Formula	Space group	System	Method	Result
Cd3Zn2Se3STe	Cm	+2% uniaxial strain along [010]	Stillinger-Weber (force field)	softest optical mode frequency at q = 0 (negative if unstable) 60.26 cm⁻¹
Na2RbSbO4	I-42m, tetragonal	-	PBEsol	softest optical mode frequency at q = 0 (negative if unstable) 92.21 cm⁻¹; average electronic part of the relative permittivity 2.908; direction-averaged n(0) 1.705; birefringence (ne − no) 0.018
NbP2	C2/m, monoclinic	+3.6% strain applied along the [010] axis	PBEsol	softest optical mode frequency at q = 0 (negative if unstable) 157.1 cm⁻¹
ZnIn2	I4/mcm	-	HSE06	softest optical mode frequency at q = 0 (negative if unstable) 51.37 cm⁻¹
Ti3La4O12	R-3, rhombohedral	+2.4% (11-20) biaxial strain	PBEsol	softest optical mode frequency at q = 0 (negative if unstable) 56.43 cm⁻¹; average electronic part of the relative permittivity 6.052; direction-averaged n(0) 2.460
InCu2AgAu2	P-6m2, hexagonal	-	SevenNet-l3i5 (machine-learned potential)	softest optical mode frequency at q = 0 (negative if unstable) -39.92 cm⁻¹
TiRb2Cl4Br2	I4/m, tetragonal	same cell size and shape as Rb2ZrCl4Br2	PET-OMat-S+D3(BJ) (machine-learned potential)	softest optical mode frequency at q = 0 (negative if unstable) 19.97 cm⁻¹
K2Fr2OCl2	I4/mmm, tetragonal	-	r2SCAN	softest optical mode frequency at q = 0 (negative if unstable) 28.21 cm⁻¹; average electronic part of the relative permittivity 2.778; direction-averaged n(0) 1.667
TlY2CsSe4	P-6m2, hexagonal	-1% strain applied along the [0001] axis	PBEsol	softest optical mode frequency at q = 0 (negative if unstable) 38.68 cm⁻¹; average electronic part of the relative permittivity 7.004; direction-averaged n(0) 2.646; birefringence (ne − no) -0.096
WSrF6	P312, trigonal	-	PBEsol	softest optical mode frequency at q = 0 (negative if unstable) 54.13 cm⁻¹
AlPdMg5	P4/mmm, tetragonal	-	PET-MAD-S 1.6 (machine-learned potential)	softest optical mode frequency at q = 0 (negative if unstable) 119.8 cm⁻¹
Al2V3HfC2	P3m1, trigonal	-	PET-OMat-S (machine-learned potential)	softest optical mode frequency at q = 0 (negative if unstable) 81.41 cm⁻¹
Pd2W	Immm, orthorhombic	-	EAM (force field)	softest optical mode frequency at q = 0 (negative if unstable) 83.18 cm⁻¹
AlSe	Pnnm, orthorhombic	-	PBEsol	softest optical mode frequency at q = 0 (negative if unstable) 51.83 cm⁻¹; average electronic part of the relative permittivity 7.006; direction-averaged n(0) 2.647
LuZnAsO	R-3m	-	MACE-MPA-0 (machine-learned potential)	softest optical mode frequency at q = 0 (negative if unstable) 66.49 cm⁻¹
Zr2As	I4/mmm, tetragonal	-2% strain applied along the [001] axis	HSE06	softest optical mode frequency at q = 0 (negative if unstable) 97.38 cm⁻¹